{"formula": "Ge2Bi2Se5", "case": "two-dimensional structure, in-plane ε_xx = ε_yy = +0.5%", "xc": "r2SCAN", "electron affinity [eV]": 4.83}
{"formula": "LuTaO4", "sg": "I4_1/a", "case": "(112) surface, terminated by O over 2 O, O and Lu2Ta2, from the bulk band edges", "xc": "r2SCAN", "surface electron affinity [eV]": 2.42}
{"formula": "BaFeF4", "sg": "Cmc2_1", "case": "(010) surface, terminated by F over F and Ba, from the bulk band edges", "xc": "r²SCAN+U", "surface electron affinity [eV]": 1.73}
{"formula": "MnO(SO4)", "sg": "C2/c", "case": "(11-1) surface, terminated by O over O and O, from the bulk band edges", "xc": "HSE06", "surface electron affinity [eV]": 7.38}
{"formula": "AgPdGaO4", "sg": "Imma", "case": "(101) surface, ending in half a plane of Ga over Ag, from the bulk band edges", "xc": "r2SCAN", "surface electron affinity [eV]": 4.97}
{"formula": "MgCd2ZnS4", "sg": "R3m", "case": "(11-20) surface, thickness t = 8.0 Å", "xc": "GAM", "surface electron affinity [eV]": 3.79}
{"formula": "α-cristobalite GeO2", "sg": "P41212", "case": "(001) surface, ending in O over Ge, from the bulk band edges", "xc": "r2SCAN", "surface electron affinity [eV]": 5.92}
{"formula": "K2PdF4", "sg": "C2/m", "case": "(110) surface, thickness t = 5.0 Å", "xc": "HSE06", "surface electron affinity [eV]": 1.55}
{"formula": "Y4N2Te2Se", "sg": "C2/m", "case": "(001) surface, terminated by Te over Y, from the bulk band edges", "xc": "r2SCAN", "surface electron affinity [eV]": 4.77}
{"formula": "Bi5SbS3Te6", "sg": "Cm", "case": "sheet, 1 layer", "xc": "HSE06+D3(BJ)", "remark": "doubtful", "surface electron affinity [eV]": 4.34}
{"formula": "Tl2Fe3S4", "sg": "Ibam", "case": "(110) surface, ending in Tl over 2 S, from the bulk band edges", "xc": "r2SCAN", "surface electron affinity [eV]": 3.86}
{"formula": "calcite-type ZnCO3", "case": "(01-18) surface, terminated by O over ZnCO, from the bulk band edges", "xc": "r2SCAN", "surface electron affinity [eV]": 2.81}
{"formula": "InGaSSe", "sg": "Cm", "case": "two-dimensional structure, 2-layer slab", "xc": "r²SCAN+D3(BJ)", "remark": "doubtful", "surface electron affinity [eV]": 3.76}
{"formula": "TiGeO4", "sg": "Cmmm", "case": "(110) surface, ending in O over Ti, from the bulk band edges", "xc": "HSE06", "surface electron affinity [eV]": 5.95}
{"formula": "CrTa2O6", "sg": "P4_2/mnm", "case": "(001) surface, terminated by a half layer of CrO2 over TaO2, from the bulk band edges", "xc": "HSE06", "surface electron affinity [eV]": 3.95}
{"formula": "CdRh2O4", "sg": "Fd-3m", "case": "(100) surface, ending in half a plane of Cd over 2 O, from the bulk band edges", "xc": "HSE06", "surface electron affinity [eV]": 2.61}
{"formula": "ZnBe3Se4", "sg": "P-43m", "case": "(310) surface, terminated by Be (out of Be2Se2) over Se (out of ZnBeSe2), Be2Se (out of Be2Se2), BeSe2 (out of ZnBeSe2) and Be2Se2, from the bulk band edges", "xc": "HSE06", "surface electron affinity [eV]": 2.95}
{"formula": "Zn2SiO4", "sg": "I-42m", "case": "(100) surface, terminated by 2 O over Zn2Si, from the bulk band edges", "xc": "r2SCAN", "surface electron affinity [eV]": 5.36}
{"formula": "SrSi(AsO4)2", "sg": "C2/m", "case": "(11-2) surface, terminated by O over O, from the bulk band edges", "xc": "HSE06", "surface electron affinity [eV]": 3.52}
{"formula": "Hf5SSe8Te", "sg": "Cm", "case": "two-dimensional structure, layer number N = 1", "xc": "LDA", "surface electron affinity [eV]": 5.23}
{"formula": "Cu2GaAlSe2S2", "sg": "C2", "case": "(001) surface, terminated by CuGaSe2 over CuAlS2, from the bulk band edges", "xc": "HSE06", "surface electron affinity [eV]": 3.78}
{"formula": "AgAsS", "sg": "Pnma", "case": "(100) surface, terminated by Ag over S, from the bulk band edges", "xc": "HSE06", "surface electron affinity [eV]": 4.40}
{"formula": "BiMgO3", "sg": "P2_1/c", "case": "(010) surface, terminated by O over 2 O, from the bulk band edges", "xc": "r2SCAN", "surface electron affinity [eV]": 4.21}
{"formula": "SrCaTe2", "sg": "R-3m", "case": "(10-14) surface, terminated by SrCaTe2 over SrCaTe2, from the bulk band edges", "xc": "HSE06", "surface electron affinity [eV]": 2.58}
{"formula": "Ba3Sc2O5F2", "sg": "I4/mmm", "case": "(001) surface, terminated by F over Ba, from the bulk band edges", "xc": "r2SCAN", "surface electron affinity [eV]": -0.93}
{"formula": "CuCdAlTe3", "sg": "Cm", "case": "(010) surface, 4.3 Å film", "xc": "HSE06", "surface electron affinity [eV]": 2.97}
{"formula": "Ba5Nb2O9(O2)", "sg": "C2/c", "case": "(001) surface, terminated by a half layer of O over Ba, from the bulk band edges", "xc": "r2SCAN", "surface electron affinity [eV]": -0.09}
{"formula": "VFe4AlSi2", "sg": "R-3m", "case": "(10-11) surface, ending in Fe over Si, Fe and V, from the bulk band edges", "xc": "r2SCAN", "surface electron affinity [eV]": 3.59}
{"formula": "MnGeS4", "sg": "C2/m", "case": "(100) surface, terminated by 2 S over MnGe, from the bulk band edges", "xc": "HSE06", "surface electron affinity [eV]": 5.66}
{"formula": "K3NdV2O8", "sg": "P2_1/m", "case": "(100) surface, terminated by a half layer of K over O, from the bulk band edges", "xc": "HSE06", "remark": "4f levels left out", "surface electron affinity [eV]": 0.59}
{"formula": "Gd3Y13O24", "sg": "C2", "case": "(110) surface, ending in O over YO, from the bulk band edges", "xc": "r2SCAN", "surface electron affinity [eV]": 0.73}
{"formula": "Rb3MnH5", "sg": "I4/mcm", "case": "(110) surface, terminated by Rb2H2 over Rb, from the bulk band edges", "xc": "r2SCAN", "surface electron affinity [eV]": 1.24}